First-principles data

r2SCAN+rVV10 gives GaBa3Sb3 [No. 64] a mean Ba Bader volume of 31.0 Å^3, a mean Ga Bader volume of 18.9 Å^3 and a mean Sb Bader volume of 52.0 Å^3.
r²SCAN predicts that ZnFe5Ta4 [No. 123] has a mean Ta Bader volume of 14.5 Å^3, a mean Fe Bader volume of 13.7 Å^3 and a mean Zn Bader volume of 12.8 Å^3.
r²SCAN gives Mg2Sc2C [No. 166] a mean Sc Bader volume of 12.6 Å^3, a mean Mg Bader volume of 28.6 Å^3 and a mean C Bader volume of 18.2 Å^3.
r²SCAN gives In2AgSr [No. 63] a mean Sr Bader volume of 20.3 Å^3, a mean Ag Bader volume of 25.6 Å^3 and a mean In Bader volume of 29.1 Å^3.
r2SCAN+rVV10 predicts that Cs3Sn2Br4Cl3 [Immm] has a mean Cs Bader volume of 41.3 Å^3, a mean Sn Bader volume of 21.3 Å^3, a mean Br Bader volume of 43.2 Å^3 and a mean Cl Bader volume of 34.3 Å^3.
r²SCAN predicts that Yb2(CN2)3 [R-3c] has a mean Yb Bader volume of 13.3 Å^3, a mean C Bader volume of 7.0 Å^3 and a mean N Bader volume of 19.2 Å^3.
r²SCAN gives InAuLaSr [No. 216] a mean Sr Bader volume of 19.7 Å^3, a mean La Bader volume of 25.7 Å^3, a mean Au Bader volume of 36.0 Å^3 and a mean In Bader volume of 37.0 Å^3.
r²SCAN gives Ga2Ag3 [No. 62] a mean Ag Bader volume of 18.5 Å^3 and a mean Ga Bader volume of 16.3 Å^3.
r²SCAN gives TlNd2 [No. 194] a mean Nd Bader volume of 26.1 Å^3 and a mean Tl Bader volume of 40.8 Å^3.
r2SCAN+rVV10 predicts that tetragonal BiOI has a mean Bi Bader volume of 19.4 Å^3, a mean O Bader volume of 12.6 Å^3 and a mean I Bader volume of 41.6 Å^3.
r²SCAN predicts that RhZrSc4 [No. 123] has a mean Sc Bader volume of 16.6 Å^3, a mean Zr Bader volume of 35.2 Å^3 and a mean Rh Bader volume of 29.4 Å^3.
r2SCAN+rVV10 predicts that AlCa6Sb2 [No. 189] has a mean Ca Bader volume of 17.4 Å^3, a mean Al Bader volume of 62.2 Å^3 and a mean Sb Bader volume of 57.4 Å^3.
r²SCAN predicts that orthorhombic CoSe2 [Pnnm] has a mean Co Bader volume of 10.9 Å^3 and a mean Se Bader volume of 20.6 Å^3.
r²SCAN predicts that GaVSc2C [No. 123] has a mean Sc Bader volume of 11.0 Å^3, a mean V Bader volume of 14.2 Å^3, a mean Ga Bader volume of 29.2 Å^3 and a mean C Bader volume of 15.1 Å^3.
r²SCAN predicts that CuYbPbSe3 [No. 63] has a mean Pb Bader volume of 25.0 Å^3, a mean Yb Bader volume of 15.2 Å^3, a mean Cu Bader volume of 14.0 Å^3 and a mean Se Bader volume of 30.2 Å^3.
r²SCAN gives NpPdBaS3 [No. 11] a mean Ba Bader volume of 26.9 Å^3, a mean Pd Bader volume of 18.5 Å^3, a mean Np Bader volume of 19.8 Å^3 and a mean S Bader volume of 28.7 Å^3.